First-principles data

TmPtSn (P-62m) / r2SCAN (remark: 4f levels left out) / energy above the convex hull: 0.0 meV atom⁻¹ / density of states at the Fermi energy: 0.29 per eV per atom / bare Sommerfeld coefficient: 2.01 mJ/(mol K²) / density: 12.74 g/cm^3 / energy of formation including the spin-orbit interaction: -1.174 eV per atom
V2TiSe4Te2 (P-6m2) / PBEsol+DMFT / coefficient of the T-linear term in the electronic heat capacity: 33.903 mJ/(mol K²)
MgHf3Zr4N8 (R-3m) / r2SCAN / energy above the convex hull: 36 meV atom⁻¹ / crystal binding energy relative to isolated atoms: 6.97 eV per atom / density of states at the Fermi energy: 0.27 per eV per atom / bare Sommerfeld coefficient: 10.2 mJ/(mol K²) / density: 9.21 g/cm^3 / energy of formation including the spin-orbit interaction: -1.856 eV per atom
β-KSiH3 (Pnma) / r2SCAN / vibrational entropy at 50 K: 11.5 J/(mol K) / vibrational entropy at 100 K: 34.5 J/(mol K) / vibrational entropy at 200 K: 69.5 J/(mol K) / vibrational entropy at 298 K: 96.0 J/(mol K) / vibrational entropy at 600 K: 153.5 J/(mol K) / vibrational entropy at 1000 K: 205.5 J/(mol K)
BiSO (I4/mmm) / PBEsol / lowest q = 0 optical phonon frequency ν_opt (minus sign if imaginary): 59.94 cm^-1 / average linear CTE at room temperature: 13.01 ppm/K / in-plane (⊥ c) coefficient of linear thermal expansion at room temperature: 14.46 ppm/K / linear thermal expansion coefficient parallel to the c axis at room temperature: 10.12 ppm/K / mean Gruneisen parameter ⟨γ⟩ (300 K): 1.534 / Cp(300 K): 67.80 J/(mol K)
Sc2RuCu (Fm-3m) / r2SCAN / energy above the convex hull: 15 meV atom⁻¹ / crystal binding energy relative to isolated atoms: 5.04 eV per atom / density of states at the Fermi energy: 0.56 per eV per atom / bare Sommerfeld coefficient: 5.24 mJ/(mol K²) / density: 6.39 g/cm^3
HfMo2Si2C5 (P3m1) / PBEsol+DMFT / coefficient of the T-linear term in the electronic heat capacity: 4.23 mJ/(mol K²)
Y4AuTe3 (Cmmm) / r2SCAN+rVV10 / energy above the convex hull: 31 meV atom⁻¹ / crystal binding energy relative to isolated atoms: 5.00 eV per atom / density of states at the Fermi energy: 0.62 per eV per atom / bare Sommerfeld coefficient: 11.68 mJ/(mol K²) / density: 6.82 g/cm^3 / energy of formation including the spin-orbit interaction: -1.424 eV per atom
CaB2O4 (P63) / a learned potential, harmonic, at constant volume, on a structure that the potential relaxed and DFT didn't / harmonic phonon heat capacity at 298 K calculated with a machine-learned potential: 95.2 J/(mol K) [observed: CaB2O4 (Pbcn): heat capacity 103.98 J/(mol K) (single crystal, 298 K)]
Sr2CoScAsO3 (P4/nmm) / r2SCAN / energy above the convex hull: 0.0 meV atom⁻¹ / crystal binding energy relative to isolated atoms: 5.52 eV per atom / density of states at the Fermi energy: 0.13 per eV per atom / bare Sommerfeld coefficient: 2.40 mJ/(mol K²) / density: 5.27 g/cm^3
YRh2B2C (Fmmm) / PBEsol+DMFT / coefficient of the T-linear term in the electronic heat capacity: 4.326 mJ/(mol K²)
Ni8Ge2Si (Immm) / r2SCAN / energy above the convex hull: 48 meV atom⁻¹ / crystal binding energy relative to isolated atoms: 4.79 eV per atom / density of states at the Fermi energy: 0.42 per eV per atom / bare Sommerfeld coefficient: 10.8 mJ/(mol K²) / density: 8.56 g/cm^3